Within PBEsol, GaAlP2 (P-4m2) (-0.8% biaxial strain in the (110) plane) is found to have an elastic strain energy of 1.163 meV/atom and an average in-plane stress (σxx + σyy)/2 (tensile > 0) of -1.096 GPa.
Holes in AgZn2F5 (Cmcm) was studied in HSE06 + SOC, where its maximum power factor divided by relaxation time at room temperature equals 19 ×10¹⁰ W/(m K² s), its maximum power factor divided by relaxation time at 600 K equals 27 ×10¹⁰ W/(m K² s) and its maximum power factor divided by relaxation time at 900 K equals 30 ×10¹⁰ W/(m K² s).
Within r2SCAN, orthorhombic Rh5Pt6Cu (Immm) is found to have a mean atoms-in-molecules (AIM) charge on Rh of 0.19 e, a mean atoms-in-molecules (AIM) charge on Pt of -0.23 e and a mean atoms-in-molecules (AIM) charge on Cu of 0.41 e.
tetragonal CsGa3 (I-4m2) (at T = 600 K) was studied in r2SCAN, where its cubic anharmonicity of the forces at classical thermal amplitudes as a percentage of the harmonic term equals 29, its percentage contribution of four-phonon processes to the scattering of heat-carrying phonons equals 13 and its percentage of lattice thermal conductivity from wave-like tunnelling equals 20.
monoclinic Cu2HfTe3 (C2/m) (at T = 300 K) was studied in r2SCAN, where its median MFP of heat-carrying phonons equals 55 nm, its median group velocity vg of the heat carriers equals 1.7 km/s and its median relaxation time of heat-carrying phonons equals 30 ps.
monoclinic BeIn2SnAs2P2 (C2) (P = 3 GPa) was studied in PET-OMat-S (machine-learned potential), where its lowest optical-branch frequency at the BZ center (negative for an imaginary mode) equals 64.84 cm⁻¹.
monoclinic Li2W(PO4)2 (P21/c) was studied in HSE06, where its magnitude of the largest W magnetic moment within atomic spheres equals 0.98 Bohr magnetons.
Within r2SCAN, trigonal LiInMo3O8 (P3m1) is found to have an atomic volume of 11.0 Å³ per atom.
a rhombohedral Bi(01-12)/rhombohedral ScAlCO(01-12) junction was studied in r2SCAN+rVV10 (remark: this method failed a lab check: work of separation), where its work of separation (WoS) equals 0.70 J/m^2.
B27 TiSi was studied in PBEsol+DMFT, where its largest lasting magnetic moment of any d shell in the paramagnetic regime equals 0.000 Bohr magnetons, its largest instantaneous d-shell moment m_inst equals 1.638 Bohr magnetons and its effective mass enhancement equals 1.137.
The (101) surface of Rh5Zn (P4/mmm) (7.8 Å film) was studied in EV93, where its DOS near EF (about ±0.2 eV) equals 1.446 states/eV per atom.
Within LDA, trigonal CuPdAu7 (P-31m) (remark: doubtful: it includes the strain energy of another functional's geometry) is found to have a formation enthalpy of 0.00 eV per atom.
AgTaS3 (Cmcm) was studied in r2SCAN, where its modulus of rigidity (G) equals 38.8 GPa, its E-modulus equals 102 GPa, its Poisson's ratio σ equals 0.32, its mass density equals 6.86 g/cm3, its K equals 88.1 GPa and its universal elastic anisotropy index equals 3.6. Measurements on AgTaS3 (phase not stated) find a density of 6.82 g/cm³ (orthorhombic, layered).
tetragonal NbV3W4 (P4/mmm) was studied in r2SCAN, where its ε2^inter(3 eV) equals 20 and its ε2^inter(5 eV) equals 23.
YRuSn (Pnma) was studied in r2SCAN, where its 4d orbital population per Y atom (occupied states) equals 2.0, its normalized first moment of the occupied Y 4d projected density of states about EF equals -2.09 eV, its 4d orbital population per Ru atom (occupied states) equals 7.6, its normalized first moment of the occupied Ru 4d projected density of states about EF equals -1.68 eV, its 5s orbital population per Sn atom (occupied states) equals 1.3 and its normalized first moment of the occupied Sn 5s projected density of states about EF equals -7.93 eV.
Within r2SCAN+U+rVV10, monoclinic CsTiCl3 (C2/m) is found to have an average phonon wavenumber of 149 cm⁻¹, a Debye temperature θD from the average phonon frequency of 285 K, a largest frequency gap in the phonon band structure of 0 cm⁻¹, a ZPE of 27.7 meV/atom and a specific heat cv at 298 K of 0.411 kJ/(kg K).
tetragonal Na2CaPuF8 (I-4m2) was studied in r2SCAN, where its Nv at room temperature equals 1.6e+21 cm⁻³, its valence-band separation Ev1 − Ev2 within the VBM spin channel equals 0.16 eV and its energy separation between the spin-up and spin-down valence-band maxima equals 1.79 eV.
Within HSE06+D3, ZnO is found to have a calculated band-gap energy of 2.56 eV. Experiment gives it a band gap of 3.2 eV (300 K).
trigonal TiV3C2P2 (P3m1) was studied in r2SCAN, where its elastic stiffness constant C11 equals 381 GPa, its elastic stiffness constant C12 equals 113 GPa, its elastic stiffness constant C13 equals 160 GPa, its elastic stiffness constant C33 equals 413 GPa, its elastic stiffness constant C44 equals 214 GPa and its elastic stiffness constant C14 equals -3.2 GPa.
chalcopyrite-type ZnSiP2 was studied in r2SCAN, where its ε∞ (isotropic average) equals 9.488 and its zero-frequency electronic refractive index (directional average) equals 3.080. When it is measured, the electronic permittivity is 9.68 (along c, 300 K, infrared reflectivity) and the refractive index is 3.31 (at 600 nm, in the basal plane, 300 K).
PbMgSe2 (C2/m) was studied in PBEsol, where its atomic volume equals 24.4 Å³ per atom.
monoclinic Y4SbPS2 (P2/m) was studied in r2SCAN, where its CIE 1976 lightness equals 55, its CIELAB a* equals -1, its b* equals -7 and its CIELAB chroma C* equals 7.
trigonal MgCd3S4 (P3m1) was studied in LDA, where its atomic volume equals 23.4 Å³ per atom.
BiCuSCl2 (Cmcm) was studied in r2SCAN (remark: has imaginary modes), where its min. phonon freq. (imag. as negative) equals -44 cm⁻¹ and its largest phonon frequency in the Brillouin zone equals 315 cm⁻¹.
trigonal GdAg2InO4 (P-3m1) was studied in r2SCAN, where its indium electric field gradient (Vzz) equals 10.5 ×10²¹ V/m², its EFG asymmetry parameter η at the In site equals 0.00, its In NQCC (absolute value) equals 196 MHz and its highest NQR transition frequency for In equals 32.7 MHz.
G-phase V6Ni16Si7 was studied in r2SCAN, where its formation enthalpy equals -0.50 eV per atom.
Within r2SCAN + SOC, p-type transport in hexagonal NaAuTe (P63/mmc) (remark: The undoped crystal's own electrons and holes change the coefficient by 10 μV/K or more up to 10²⁰ per cm³ at 300 K, up to 10²⁰ at 600 K and up to 10²⁰ at 900 K, and the second set's often at heavier doping and lower temperature too. Those values, of which some even have their sign reversed, hang on the overlap, and on giving electrons and holes the same relaxation time. r2SCAN can close a real gap) is found to have a Seebeck coefficient S at T = 900 K and doping concentration 1e+18 cm⁻³ of -44 μV K⁻¹, a Seebeck coefficient S at T = 900 K and doping concentration 1e+19 cm⁻³ of -39 μV K⁻¹, a Seebeck coefficient S at T = 900 K and doping concentration 1e+20 cm⁻³ of 16 μV K⁻¹ and a Seebeck coefficient S at T = 900 K and doping concentration 1e+21 cm⁻³ of 79 μV K⁻¹.
Within r2SCAN+U, Li4MnNbW2O12 (P1) is found to have a largest sphere-integrated spin magnetisation of 3.33 Bohr magnetons.
Electrons in Al4GeO8 (C2/m) was studied in HSE06 + SOC, where its Seebeck coefficient S at T = 900 K and doping concentration 1e+18 cm⁻³ equals -526 μV K⁻¹, its Seebeck coefficient S at T = 900 K and doping concentration 1e+19 cm⁻³ equals -329 μV K⁻¹ and its Seebeck coefficient S at T = 900 K and doping concentration 1e+20 cm⁻³ equals -149 μV K⁻¹.
Within r2SCAN+rVV10, rhombohedral Sr3As (R-3m) is found to have a σ_abs/V for a small spherical nanoparticle in water at λ = 400–700 nm of 27 μm²/μm³ and a σ_abs/V for a small spherical nanoparticle in water at λ = 700–1350 nm of 17 μm²/μm³.
CaFeIrC2 (Cm) was studied in r2SCAN, where its B0 equals 104 GPa.
monoclinic TaPtTe4 (P2/m) was studied in LDA (remark: doubtful: it includes the strain energy of another functional's geometry), where its formation enthalpy equals -0.21 eV per atom.